Computed values

ordered In0.5Al0.5P0.25As0.75 (P3m1) (-2.4% biaxial strain in the (10-10) plane) was studied in PET-MAD-S 1.6 (machine-learned potential), where its minimum optical phonon frequency ω_min at the Γ point (imaginary modes negative) equals 40.46 1/cm.